Computed values

We ran DFT-r2SCAN on a Zn<sub>i</sub> center in ZrO<sub>2</sub> glass (mean over sites, Fermi level at the valence band's top, against hcp Zn) (remark: the same calculation in HSE06 failed its lab check; a learned potential made the glass) and found that its formation energy E^f[X^q] at q = +2 is -3.81 eV, its formation energy E^f[X^q] at q = +1 is -0.34 eV and its formation energy E^f[X^q] at q = 0 is 2.35 eV.
When a Zr<sub>La</sub> center in La<sub>2</sub>Si<sub>2</sub>O<sub>7</sub> glass (mean over sites, Fermi level at the valence band's top, against ω-Zr and double hcp La) is calculated with DFT-r2SCAN (remark: the same calculation in HSE06 failed its lab check; a learned potential made the glass), the formation energy E^f[X^q] at q = +1 is -1.70 eV, the formation energy E^f[X^q] at q = 0 is 2.34 eV and the formation energy E^f[X^q] at q = -1 is 6.42 eV.
When a N<sub>i</sub> center in Si<sub>4</sub>N<sub>2</sub>O<sub>5</sub> glass (mean over sites, Fermi level at the valence band's top, against N2 molecules) is calculated with DFT-r2SCAN (remark: the same calculation in HSE06 failed its lab check in oxides; a learned potential made the glass), the formation energy E^f[X^q] at q = +1 is 1.97 eV, the formation energy E^f[X^q] at q = 0 is 2.52 eV, the formation energy E^f[X^q] at q = -1 is 4.74 eV and the formation energy E^f[X^q] at q = -2 is 7.53 eV.
When interstitial Co in amorphous La2O3 (mean over sites, Fermi level at the valence band's top, against fcc Co) is calculated with DFT-r2SCAN (remark: the same calculation in HSE06 failed its lab check; a learned potential made the glass), the formation energy E^f[X^q] at q = +4 is -4.25 eV, the formation energy E^f[X^q] at q = +3 is -4.04 eV, the formation energy E^f[X^q] at q = +2 is -3.01 eV, the formation energy E^f[X^q] at q = +1 is -0.73 eV and the formation energy E^f[X^q] at q = 0 is 2.24 eV.
We ran DFT-r2SCAN on a C<sub>i</sub> center in InGaZnO<sub>4</sub> glass (mean over sites, Fermi level at the valence band's top, against graphite) (remark: the same calculation in HSE06 failed its lab check; a learned potential made the glass) and found that its formation energy E^f[X^q] at q = +2 is -0.95 eV, its formation energy E^f[X^q] at q = 0 is 3.04 eV and its formation energy E^f[X^q] at q = -2 is 8.29 eV.
We ran DFT-r2SCAN on a S<sub>O</sub> center in SrTiO<sub>3</sub> glass (mean over sites, Fermi level at the valence band's top, against orthorhombic S8 and O2 molecules) (remark: the same calculation in HSE06 failed its lab check; a learned potential made the glass) and found that its formation energy E^f[X^q] at q = +2 is 0.28 eV, its formation energy E^f[X^q] at q = +1 is 1.88 eV, its formation energy E^f[X^q] at q = 0 is 2.72 eV and its formation energy E^f[X^q] at q = -1 is 6.06 eV.
When a Zn<sub>Al</sub> center in LaAlO<sub>3</sub> glass (mean over sites, Fermi level at the valence band's top, against hcp Zn and fcc Al) is calculated with DFT-r2SCAN (remark: the same calculation in HSE06 failed its lab check; a learned potential made the glass), the formation energy E^f[X^q] at q = 0 is 6.00 eV and the formation energy E^f[X^q] at q = -1 is 6.35 eV.
When a H<sub>O</sub> center in Al<sub>2</sub>MgO<sub>4</sub> glass (mean over sites, Fermi level at the valence band's top, against H2 molecules and O2 molecules) is calculated with DFT-HSE06 (remark: this method failed its lab check; a learned potential made the glass), the formation energy E^f[X^q] at q = +1 is 1.78 eV, the formation energy E^f[X^q] at q = 0 is 6.71 eV and the formation energy E^f[X^q] at q = -1 is 10.89 eV.